DFT results

According to r²SCAN+rVV10, hexagonal ZrTaB4 (P6/mmm) (partner: Cu(111)) has a work of adhesion to Cu(111) (r2SCAN+rVV10) of 3.24 J/m^2, a wetting ratio Wad/2γ with Cu(111) (r²SCAN+rVV10) of 0.87 and a r2SCAN+rVV10 interfacial energy with Cu(111) of 1.22 J/m^2.